First-principles data

r2SCAN predicts that CaYAuIn (space group P4mm, tetragonal) has a CIE 1976 lightness of 76, a CIE 1976 a* coordinate of 2, a CIELAB b* of -2 and a metric chroma C*_ab of 3.
r2SCAN predicts that SrMg5Si2 (space group Immm) has a CIE 1976 lightness of 80, a CIE 1976 a* coordinate of -2, a CIELAB b* of 0.00 and a metric chroma C*_ab of 2.